Simulation summary

r²SCAN+U gives Sr₂Cr₃O₈ (P1̄) a bulk/shear modulus ratio of 2.68, a vl of 6.49 km s⁻¹, a transverse elastic wave velocity vt of 3.24 km s⁻¹, an average speed of sound of 3.63 km s⁻¹, a characteristic Debye temperature Θ of 464 K and a minimum lattice thermal conductivity κ_min of 1.3 W/(m·K).

HSE06 predicts that the (P_Si–Mg_Si) defect complex in β-Si₃N₄ (P6₃/m) (remark: some electrons of P_Si(-3) may be the host's own) has a binding energy Eb (Fermi energy at the conduction band edge, > 0 is attractive) of -1.94 eV.

Eliashberg theory (on r²SCAN's linear response, with PBEsol's spin-orbit correction) gives PaB₁₂ (Fm3̄m) (spin-orbit: if heavy) a r2SCAN-based isotropic Migdal–Eliashberg critical temperature corrected for spin-orbit interaction where applicable of 0.0 K, a r2SCAN superconducting critical temperature from the anisotropic Eliashberg equations with any spin–orbit coupling (SOC) correction applied of 0.0 K, an electron-phonon coupling constant of 0.29, an ωln of 57.7 meV, an electronic heat capacity coefficient calculated with r2SCAN, after any correction for spin-orbit interaction of 10.54 mJ/(mol K²) and a r2SCAN λ⟨ω²⟩ with spin-orbit correction where applied of 1593 meV².

HSE06 gives YFe (P6₃/mmc) a lowest q = 0 optical phonon frequency ν_opt (minus sign if imaginary) of 97.79 cm^-1.